Within r2SCAN meta-GGA, orthorhombic BiF₃ (Cmcm, no. 63) is found to have an enthalpy of formation of -2.6 eV atom⁻¹. In the lab, BiF3 (phase not stated) shows a formation enthalpy of -900 kJ/mol (298 K). Within r2SCAN meta-GGA, tetragonal Rb₃CuF₅ (P4/mbm, no. 127) is found to have an enthalpy of formation of -2.6 eV atom⁻¹. Within r2SCAN meta-GGA, triclinic Ba₂(O₂)F₆ (P-1, no. 2) is found to have an enthalpy of formation of -2.5 eV atom⁻¹. Within r2SCAN meta-GGA, tetragonal Fe₇PtNi₆ (P4/mmm, no. 123) (remark: doubtful: it includes the strain energy of another functional's geometry) is found to have an enthalpy of formation of -0.1 eV atom⁻¹. Pb3ZnSTe2Se (Pm) was studied in r2SCAN+rVV10+SOC, where its enthalpy of formation equals -0.4 eV atom⁻¹. Within r2SCAN+U, cubic CeV₂O₇ (Pa-3, no. 205) is found to have an enthalpy of formation of -2.8 eV atom⁻¹. Within r2SCAN+rVV10, monoclinic RuHCl₅ (C2/c, no. 15) is found to have an enthalpy of formation of -0.7 eV atom⁻¹. Within r2SCAN meta-GGA, hexagonal Ba₆EuCl₂F₁₂ (P-6, no. 174) is found to have an enthalpy of formation of -4.0 eV atom⁻¹. monoclinic CdBiSb (C2, no. 5) was studied in r2SCAN+rVV10, where its enthalpy of formation equals 0.0 eV atom⁻¹. Within HSE06 hybrid DFT, Bi16Ge2Si10O49 (P1) is found to have an enthalpy of formation of -1.9 eV atom⁻¹. V8Au (I4/mmm) was studied in r2SCAN meta-GGA, where its enthalpy of formation equals -0.1 eV atom⁻¹. Within r2SCAN meta-GGA, cubic LiMgAuSn (F-43m, no. 216) is found to have an enthalpy of formation of -0.4 eV atom⁻¹. Within r2SCAN+rVV10, orthorhombic SrYAgTeSe₂ (Cmcm, no. 63) is found to have an enthalpy of formation of -1.6 eV atom⁻¹. tetragonal Fe₂PtAu (P4/mmm, no. 123) was studied in r2SCAN meta-GGA, where its enthalpy of formation equals -0.1 eV atom⁻¹. Within r2SCAN meta-GGA, ZrMn2Si2 (I4/mmm) is found to have an enthalpy of formation of -0.6 eV atom⁻¹. Within r2SCAN meta-GGA, rhombohedral Cs₃Be₂F₈ (R-3m, no. 166) is found to have an enthalpy of formation of -3.0 eV atom⁻¹. Within r2SCAN+D4, orthorhombic CdBe₂S₂Se (Imm2, no. 44) is found to have an enthalpy of formation of -1.0 eV atom⁻¹. Within DFT (PBEsol), monoclinic Zn₃AsCl₂I (Pm, no. 6) is found to have an enthalpy of formation of -0.7 eV atom⁻¹. Within r2SCAN meta-GGA, orthorhombic Tm₂Ni₃Si₅ (Ibam, no. 72) is found to have an enthalpy of formation of -0.8 eV atom⁻¹. Within r2SCAN meta-GGA, YFe3Si2 (P6/mmm) is found to have an enthalpy of formation of -0.5 eV atom⁻¹. cubic Ca₃LaP₃ (P2₁3, no. 198) was studied in r2SCAN meta-GGA, where its enthalpy of formation equals -1.5 eV atom⁻¹. Ba2BiInSe5 (Cmc21) was studied in LAK, where its enthalpy of formation equals -1.4 eV atom⁻¹. Within r2SCAN meta-GGA, tetragonal Sr₂ZnGa₄Ge₃ (P-4m2, no. 115) is found to have an enthalpy of formation of -0.4 eV atom⁻¹. Ti4MgC2P (P-6m2) was studied in r2SCAN+SOC, where its enthalpy of formation equals -0.9 eV atom⁻¹.